1. Hf<sub>2</sub>Ta<sub>2</sub>C<sub>3</sub>Se<sub>2</sub> in P-3m1: r2SCAN+rVV10 ρ<sub>calc</sub> 11.13 g/cc, decomposition energy (negative if stable) 134 meV/atom, energy of cohesion 7.48 eV atom⁻¹, N(E<sub>F</sub>) 0.31 per eV per atom
2. La2Fe3Sn5 in Pmmm: DFT (r2SCAN) ρ<sub>calc</sub> 7.28 g/cc, decomposition energy (negative if stable) 52 meV/atom, energy of cohesion 4.21 eV atom⁻¹, N(E<sub>F</sub>) 0.42 per eV per atom
3. NdNiGa<sub>2</sub> in Cmmm: DFT (r2SCAN) ρ<sub>calc</sub> 7.53 g/cc, decomposition energy (negative if stable) -20 meV/atom, N(E<sub>F</sub>) 0.56 per eV per atom
4. CuFe2O4 in P4122: r2SCAN+U ρ<sub>calc</sub> 5.37 g/cc, decomposition energy (negative if stable) 32 meV/atom; vs experimental value: CuFe2O4 (spinel, I41/amd): density = 5.35 g/cm³ (slow-cooled)
5. NiTiSiO<sub>5</sub> in P2<sub>1</sub>/c: r2SCAN+U ρ<sub>calc</sub> 3.86 g/cc, decomposition energy (negative if stable) 82 meV/atom
6. Pr<sub>2</sub>SeS<sub>2</sub> in Pnma: r2SCAN+rVV10 ρ<sub>calc</sub> 5.62 g/cc, decomposition energy (negative if stable) -9 meV/atom
7. LiNbO3-type MgGeO<sub>3</sub>: r2SCAN+U ρ<sub>calc</sub> 5.09 g/cc; vs experimental value: MgGeO3 (ilmenite, R-3): density = 4.97 g/cm³
8. ThNbC2 in Pnma: DFT (r2SCAN) ρ<sub>calc</sub> 9.60 g/cc, decomposition energy (negative if stable) -4 meV/atom, energy of cohesion 7.44 eV atom⁻¹, N(E<sub>F</sub>) 0.32 per eV per atom